Compound & Symmetry & System & Method & Remark & Result \\
\hline
HfTaNbN3 & #107 & - & PBEsol & - & lowest zone-centre optic mode frequency (negative when imaginary) 90.56 cm^-1 \\
YGaN2 & #115 & - & PBEsol & - & crystallographic density Dx 5.367 g/cm^3; average nearest-neighbor distance 2.064 Å; lattice parameter along the a axis 3.457 Å; c 4.833 Å; Y-site bond length averaged over the 4 nearest neighbours 2.212 Å \\
rock salt ScP(0 0 1) surface & - & d_slab = 8.0 Å & r2SCAN & doubtful & workfunction 4.1 eV \\
LiCaOsH6 & #119 & - & r2SCAN & - & highest Γ-point phonon frequency without LO–TO splitting 2026 cm^-1; lowest optical phonon frequency -953 cm^-1 \\
KAgO2 & #63 & - & HSE06 & - & theoretical min. direct gap 3.20 eV; crystallographic density Dx 3.86 g/cm^3; signed distance to the hull of all other phases (positive above) 63 meV/atom \\
TlAgSb2Te4 & C2/m & - & HSE06 & - & theoretical min. direct gap 0.77 eV \\
LaYO3 & #187 & - & HSEsol & - & theoretical minimum direct band gap 3.451 eV \\
InAlP2 & P-4m2 & - & PET-OMAD-S (machine-learned potential) & - & compression modulus 73 GPa \\